| formula | symmetry | system | method | remark | result | experiment |
|---|---|---|---|---|---|---|
| alpha-moly disilicide | I4/mmm | - | revPBE+D3 | - | bulk modulus 235 GPa | bulk modulus = 193.5 GPa (tetragonal, sample density 6.041 g/cm3, about 97% dense) |
| calcium dicarbide | Pa-3 | - | r2SCAN | - | magnetic moment per atom 0.00 μ_B/atom | - |
| Mg4Ag2Ga5 | P2/m | (100) face | r2SCAN | - | surface formation energy 0.76 J/m2 | - |
| MgCdZn2O4 | I-42m | hole carriers | r2SCAN + spin-orbit coupling | - | (S²σ/τ)_max at T = 300 K 15 ×10¹⁰ W/(m K² s); (S²σ/τ)_max at T = 600 K 42 ×10¹⁰ W/(m K² s); (S²σ/τ)_max at T = 900 K 60 ×10¹⁰ W/(m K² s) | - |
| Hf7ZrO16 | I-4m2 | - | r2SCAN | without LO-TO splitting | highest-frequency Γ mode without LO–TO splitting 731 cm^-1 | - |
| Mg2MnMoO6 | P1 | - | r2SCAN+U and HSE06 | - | highest LO frequency of the IR-active modes 815 cm^-1 | - |
| SrPt5 | P6/mmm | - | r2SCAN | - | shear elastic modulus 74.5 GPa; elastic modulus (E) 196 GPa; Poisson ratio (ν) 0.31; calculated density 15.7 g cm⁻³; inverse volume compressibility 173 GPa; universal elastic anisotropy (A_U) 0.16 | density = 16.14 g/cm³ (Cu5Ca type) |
| CaFe2Al3 | P4/mmm | at the lattice parameters of CaRu2Al3 | HISS | - | lowest ω_opt(Γ) (< 0 if imaginary) 125.3 cm^-1 | - |
| Zr2Te | C2/m | - | r2SCAN+rVV10 | - | absorption cross section per unit volume of a small sphere in water from 400 to 700 nm 15 μm²/μm³; absorption cross section per unit volume of a small sphere in water from 700 to 1350 nm 6.4 μm²/μm³ | - |
| Y3TaCo8 | R3m | - | LDA | - | D(E) averaged from about 0.4 eV below to about 0.4 eV above E_F 1.386 states/eV per atom; maximum spin magnetic moment on a single atom 0.005 μB | - |
| Mo2SeS3 | P3m1 | - | Boltzmann equation in r2SCAN+rVV10 | - | off-diagonal fraction κ_OD/κ_L at 300 K (BTE, r2SCAN) 0.07 %; highest-to-lowest directional ratio of lattice thermal conductivity κ_l at 300 K obtained by solving the BTE with r2SCAN force constants 45.45; lattice thermal conductivity along the least conductive direction at 300 K (BTE, r2SCAN) 1.80 W/mK; mean relative phonon linewidth at 300 K (BTE, r2SCAN) 0.22 %; average κ_lat (r2SCAN+vdW, 300 K) 55.3 W/mK | - |
| CsTl2UCl6 | R3 | - | r2SCAN+U | - | ΔE_hull 43 meV per atom; calculated density 4.31 g cm⁻³ | - |
| copper(II) orthoarsenate | P-1 | - | HSE06 | - | theoretical E_g (direct) 4.00 eV | - |
| Ag5S3 | P1 | - | r2SCAN+rVV10 | - | calculated density 6.79 g cm⁻³; formation energy with respect to competing phases 38 meV per atom; cohesive energy E_c 3.20 eV/atom | - |
| Ta3WB4 | Pm | - | r2SCAN | - | real part of the dielectric function at 633 nm 1.3; ε″(633 nm) 20 | - |
| Mg6AlBi | Amm2 | - | r2SCAN | - | 450 nm reflectance 83 %; 550 nm reflectance 82 %; 633 nm reflectance 80 %; 650 nm reflectance 79 % | - |
| Ba2Bi2Se5 | Ima2 | - | r2SCAN+rVV10 | - | ΔE_hull 121 meV per atom; cohesive energy E_c 3.78 eV/atom; calculated density 5.80 g cm⁻³; formation energy with SOC -1.168 eV/atom | - |
| Sr2AlGeP | P21/m | boron-for-germanium substitution (BGe) | r2SCAN+rVV10 with HSE06 band edges | - | ZPL for capture of a valence-band hole (initial charge state -1) 0.38 eV; Franck-Condon shift d_FC for capture of a hole by a center of charge -1 0.45 eV; mean phonon energy E_ph for capture of a hole by the -1 charge state 25 meV; lower-bound Huang-Rhys factor for capture of a hole by the defect with charge -1 18.0; classical nonradiative hole-trapping barrier (defect charge -1 before capture) 0.00 eV | - |
| ScOCl | Pmmn | Cl on O's site, in the growth that favours it most | r2SCAN+rVV10 with HSE06 band edges | further charges may be stable | formation energy at the VBM for charge state +1 -2.78 eV; formation energy at the VBM for charge state 0 1.52 eV; formation energy at the VBM for charge state -1 6.08 eV | - |
| CAsO3 | R-3m | - | r2SCAN+D3(BJ)-ATM | - | conduction-band effective mass 0.31 m0 | - |
| olivine-type CaMnGeO4 | - | - | PBEsol+DMFT at 600 K | - | smaller of the magnetic-ion shares of the valence and conduction band edge states in DMFT, taken as 0 when no gap exists or a wide band sets it 0.00 %; mean persistent Mn moment (DMFT) 4.87 μB | - |
| Zn4Ga | R-3m | - | r2SCAN | - | bare plasma frequency ω_pl 10.40 eV; square root of the mean-square Fermi velocity 15.0 ×10⁵ m/s; ρ_0λ product 7.11 ×10⁻¹⁶ Ω m²; ω_p,min 8.80 eV; largest principal plasma frequency 11.12 eV; best-axis ρλ 6.44 ×10⁻¹⁶ Ω m² | - |
| Y6RuIn3 | P21/m | - | r2SCAN | - | average volume per atom 26.4 Å³ per atom | - |
| Y6RuIn2 | Pmm2 | - | r2SCAN | - | density of states at the Fermi level 1.02 per eV per atom | - |
| β-In0.5Ga1.5O3/β-Al0.25In0.5Ga1.25O3 on β-In0.5Ga1.5O3(−201) | - | - | a dielectric-dependent hybrid + spin-orbit coupling | this method failed a lab check: barrier for holes | valence band step from β-Al0.25In0.5Ga1.25O3 to β-In0.5Ga1.5O3 -0.059 eV | - |
| C | Fd-3m | interstitial Pt | r2SCAN with HSE06 band edges | - | ZPL for capture of a valence-band hole (initial charge state -1) 3.51 eV | - |
| CaBO2(OH) | P21/c | n-type carriers | HSE06 + spin-orbit coupling | - | thermopower at 900 K for a doping level of 1e+18 cm⁻³ -553 μV/K; thermopower at 900 K for a doping level of 1e+19 cm⁻³ -356 μV/K; thermopower at 900 K for a doping level of 1e+20 cm⁻³ -171 μV/K | - |
| Y5Ni2Sb | I4/mcm | - | r2SCAN | - | imaginary part of the interband dielectric function at 3 eV 9.6; imaginary part of the interband dielectric function at 5 eV 6.9 | - |
| Zr5RuN3 | P4/mmm | (110) face | r2SCAN | - | workfunction 3.21 eV | - |
| Fm-3m CaTe(100) on Pnma YF3(010) | - | - | r2SCAN+rVV10 with HSE06 band edges | - | valence band step from YF3 to CaTe 6.06 eV; conduction band step from YF3 to CaTe -2.23 eV | - |
| barium hexafluorophosphate | P-4m2 | hole carriers | HSE06 + spin-orbit coupling | The holes are so heavy that they may hop rather than move in bands, which the calculation assumes | (S²σ/τ)_max at T = 300 K 9.6 ×10¹⁰ W/(m K² s); (S²σ/τ)_max at T = 600 K 7.4 ×10¹⁰ W/(m K² s); (S²σ/τ)_max at T = 900 K 5.7 ×10¹⁰ W/(m K² s) | - |
| Pd2PtSn2 | Cmc21 | - | r2SCAN | - | imaginary part of the interband dielectric function at 3 eV 11; imaginary part of the interband dielectric function at 5 eV 8.2 | - |